DFT results

| compound | space group | system | functional | remark | result |
|---|---|---|---|---|---|
| Na₃As | P6₃/mmc | - | r²SCAN shifted to the HSE06 gap | - | ordinary refractive index at 589 nm 3.01; refractive index along the c axis at 589 nm 3.20 |
| melt-quenched amorphous Nb₂₈.₅₇O₇₁.₄₃ (at.%) | - | Agᵢ center | hybrid DFT (HSE06) | this method missed its lab check; a learned potential made the glass; only 3 of 6 sites gave a value; often inside a band | standard deviation of the site distribution of vertical levels for the +2 to +3 transition, referenced to the valence band top 0.04 eV |
| SrBiCuS3 | Pnma | - | DFT (r2SCAN) | - | C11 72.2 GPa; C12 29.1 GPa; C13 36.0 GPa; C22 122 GPa; C23 40.1 GPa; C33 75.1 GPa |
| wurtzite GaN | P63mc | Sc on Ga's site next to a vacancy of Ga | hybrid DFT (HSE06) | Sc_Ga–v_Ga can rearrange into a lower defect | transition level ε(2-/3-) measured from the VBM 2.17 eV; transition level ε(2-/3-) measured down from the CBM 1.03 eV |
| SrLa₄Te₅ | C2/m | - | r²SCAN+rVV10 | - | principal component of the electric field gradient at the strontium site -0.24 ×10²¹ V/m²; strontium electric field gradient (EFG) asymmetry parameter 0.97; absolute value of the nuclear quadrupole coupling constant of strontium 1.78 MHz; highest ν_NQR(Sr) 0.273 MHz |
| C15 YFe2 | Fd-3m | (111) surface, ending in half a plane of Fe over Y | DFT (r2SCAN) | - | atom-projected moment m of the Fe atoms closest to the surface 2.71 μ_B; atom-projected moment m of the Y atoms closest to the surface 0.39 μ_B |
| chalcopyrite MgSiN₂ | I4̄2d | p-type carriers | HSE06 with spin–orbit coupling | - | thermoelectric power (TEP) at 300 K with doping of 1e+18 per cubic centimetre 686 μV K⁻¹; thermoelectric power (TEP) at 300 K with doping of 1e+19 per cubic centimetre 488 μV K⁻¹; thermoelectric power (TEP) at 300 K with doping of 1e+20 per cubic centimetre 296 μV K⁻¹; thermoelectric power (TEP) at 300 K with doping of 1e+21 per cubic centimetre 140 μV K⁻¹ |
| Pd6AlBi | P4/mmm | - | DFT (r2SCAN) | - | imaginary part of the interband dielectric function at 3 eV 13; imaginary part of the interband dielectric function at 5 eV 5.6 |